Simulation summary

Calculations on GeK2Se3 (P2_1/c) with r2SCAN+rVV10 yield a conventional cell volume of 748.3 Å³, a number of formula units Z of 4 and a volume per atom of 31.18 Å³.
Calculations on ZrCu4Ag (F-43m) with r²SCAN yield a volume of the conventional unit cell of 333.6 Å³ and a number of atoms in the cell of 24.
With r²SCAN, we obtain for CrB-type AlHf a cell volume V (8 atoms) of 150.2 Å³.
With MACE-MPA-0+D3(BJ) (machine-learned potential), we obtain for ilmenite BiNaO3 a cell volume (hexagonal axes, Z = 6) of 432.4 Å³.